First-principles data

* CeNa5O4 in C2/m, No. 12: r2SCAN+U interband ε2 (0.5 eV) 0.02, interband ε2 (0.75 eV) 0.41, interband ε2 (1 eV) 0.61, interband ε2 (1.25 eV) 1.7, interband ε2 (1.5 eV) 3.1, interband ε2 (2 eV) 2.7
* AuY5Se4 in I4/m, No. 87: DFT (r2SCAN) states at Fermi level with spin-orbit coupling 0.31 per eV per atom
* ZrMg2S4 in P4_122, No. 91: DFT (r2SCAN) shear modulus 26.7 GPa, Young's modulus 71.3 GPa, Poisson ratio 0.33, density 2.93 g/cm³, hydrostatic bulk modulus 71.0 GPa, universal anisotropy index 0.95
* 3R β-copper(I) thiocyanate, conduction electrons: r2SCAN+SOC Seebeck coefficient at 900 K (doping 1e+18 per cm³) -831 μV/K, Seebeck coefficient at 900 K (doping 1e+19 per cm³) -633 μV/K, Seebeck coefficient at 900 K (doping 1e+20 per cm³) -434 μV/K, Seebeck coefficient at 900 K (doping 1e+21 per cm³) -237 μV/K